First-principles data

YWN3 in Pnma by DFT-r2SCAN → unit cell volume (Z = 4) 296.8 Å³, volume per atom 14.84 Å³